Calculated properties

Zn₅AuPd₄ (P4/mmm)
functional: optB88-vdW
remark: doubtful: it includes the strain energy of another functional's geometry
heat of formation: -0.5 eV atom⁻¹

ScTeSe (Cmcm)
functional: r2SCAN+rVV10
orbital-resolved DOS at EF for Sc 3d (eV⁻¹ per Sc atom): 0.31
orbital-resolved DOS at EF for Te 5s (eV⁻¹ per Te atom): 0.023
orbital-resolved DOS at EF for Te 5p (eV⁻¹ per Te atom): 0.21
orbital-resolved DOS at EF for Se 4p (eV⁻¹ per Se atom): 0.027

amorphous (Ta₂O₅)₀.₃(Nb₂O₅)₀.₂₃₈(HfO₂)₀.₂₇₇(GeO₂)₀.₁₈₅
functional: r2SCAN+rVV10
remark: a learned potential made the glass; this method failed its lab check; its conductivities tend to be low
kAF (T = 100 K): 0.341 W/m-K
kAF (T = 150 K): 0.457 W/m-K
kAF (T = 200 K): 0.541 W/m-K
kAF (T = 250 K): 0.603 W/m-K
kAF (T = 400 K): 0.711 W/m-K
kAF (T = 500 K): 0.747 W/m-K

YIr3B (Pm-3m)
functional: DFT (r2SCAN)
orbital-resolved DOS at EF for Y 4d (eV⁻¹ per Y atom): 0.032
orbital-resolved DOS at EF for Ir 5d (eV⁻¹ per Ir atom): 0.74
orbital-resolved DOS at EF for B 2p (eV⁻¹ per B atom): 0.016

Ag2CdGeS4 (Pna21), holes
functional: HSE06+SOC
Seebeck coefficient S at T = 600 K and doping concentration 1e+18 cm⁻³: 688 μV/K
Seebeck coefficient S at T = 600 K and doping concentration 1e+19 cm⁻³: 490 μV/K
Seebeck coefficient S at T = 600 K and doping concentration 1e+20 cm⁻³: 295 μV/K
Seebeck coefficient S at T = 600 K and doping concentration 1e+21 cm⁻³: 125 μV/K

Mn₅LiBr₁₂ (C2/m)
functional: r2SCAN+U+rVV10
electric field gradient (EFG) Vzz at lithium nuclei: -0.03 ×10²¹ V/m²

In₂YKCl₆ (R3), Ti incorporated on the Y sublattice, 1 in 4
functional: DFT-PBEsol
substitutional energy: 3.1 eV

WNi12In3 (P4/mmm)
functional: DFT (r2SCAN)
electric field gradient (EFG) Vzz at tungsten nuclei: 3.83 ×10²¹ V/m²
asymmetry parameter η of the W EFG tensor: 0.00

perovskite CaSnO₃ (100)/tetragonal CdZnTe₂ (100) [zincblende (110)]
functional: r2SCAN+rVV10
work of separation: 0.54 J/m2
shortest interatomic distance across the interface: 1.87 angstrom
interfacial dipole: 0.43 eV

hexagonal WS₂ (0001) on top of monoclinic SrGa₄O₇ (100)
functional: r2SCAN+rVV10 with HSE06 band edges
valence-band edge of WS₂ above that of SrGa₄O₇: 1.56 eV
conduction-band edge of WS₂ above that of SrGa₄O₇: -1.31 eV

PbCaLi₂Br₆ (R3)
functional: r2SCAN+rVV10
in-plane (ab) electron effective mass: 1.0 mₑ
electron effective mass me* along the c direction: 1.5 mₑ

ZrAs₂ (Pnma)
functional: DFT (r2SCAN)
ħω_max: 33 meV

GaPd₂Ba (R3̄m), -1.5% biaxial strain in the (0001) plane, other dimensions held
functional: DFT (LDA)
density of states within about 0.2 eV of the Fermi energy: 0.459 states/eV per atom
Fermi-surface average of vF: 5.185 10⁵ m/s

Zn₃AuCa₂Ge₄ (P4̄m2)
functional: DFT (r2SCAN)
average partial charge on calcium by Bader partitioning: 1.43 e
average partial charge on gold by Bader partitioning: -0.85 e
average partial charge on zinc by Bader partitioning: 0.06 e
average partial charge on germanium by Bader partitioning: -0.55 e

LaZrIn2 (P4/mmm)
functional: DFT (r2SCAN)
bare Drude plasma energy: 4.26 eV
minimum unscreened ħω_p over polarizations: 3.03 eV
position of the lowest plasmon resonance: 12.68 eV
quasi-static Q_LSPR (−ε1/ε2) at 633 nm: 0.04
percentage of solar radiation absorbed by an opaque slab: 43 %
T_lum (film thickness 10 nm): 23 %

Ba3In2O5Cl2 (I4/mmm)
functional: hybrid DFT (HSE06)
theoretical band-gap energy: 2.9 eV

MgCd2S2Te (P3m1), I substituting for S (next to 1 Cd and 3 Mg), 1 in 18
functional: DFT (LDA)
theoretical occupied-unoccupied gap: 0.000 eV

Sn₃Si₄C₂Ge₅ (R3m)
functional: DFT (r2SCAN)
cell volume per atom: 21 Å3/atom

Al₄Ir₂RhCa (R3̄m)
functional: DFT (r2SCAN)
absorption cross section per unit volume of a small sphere in water from 400 to 700 nm: 19 μm²/μm³
absorption cross section per unit volume of a small sphere in water from 700 to 1350 nm: 5.0 μm²/μm³

α-SnF₂
functional: DFT (r2SCAN)
mean force-constant self-term for Sn: 157 N/m
mean force-constant self-term for F: 72 N/m

ZnHfN2 (Pna21)
functional: DFT (r2SCAN)
cell volume per atom: 13 Å3/atom

Ti₃Te₂ (I4/mmm)
functional: optPBE-vdW
lowest optical-branch frequency at the BZ center (negative for an imaginary mode): 57.77 1/cm

Ba2Pb (Pnma)
functional: r2SCAN+SOC
remark: The undoped crystal's own electrons and holes change the coefficient by 10 μV/K or more up to 10¹⁸ per cm³ at 300 K, up to 10¹⁹ at 600 K and up to 10²⁰ at 900 K, and the second set's often at heavier doping and lower temperature too. Those values, of which some even have their sign reversed, hang on the gap, and on giving electrons and holes the same relaxation time. r2SCAN usually makes a gap too narrow
thermopower S (undoped, T = 300 K): -43 μV/K
thermopower S (undoped, T = 600 K): -64 μV/K
thermopower S (undoped, T = 900 K): -93 μV/K

4H-SnS2 (P63mc), Fe on Sn's site
functional: r2SCAN+rVV10 with HSE06 band edges
0–0 transition energy for hole capture starting from charge state -1: 1.44 eV
dFC (hole capture, initial charge state -1): 0.25 eV
average phonon energy ⟨ħω⟩ for hole trapping at a defect of charge -1: 33 meV
lower-bound estimate of the Huang–Rhys parameter S for hole trapping in charge state -1: 7.4
classical barrier for nonradiative hole capture in charge state -1: 1.46 eV
vertical emission energy for radiative hole capture by the -1 state: 1.20 eV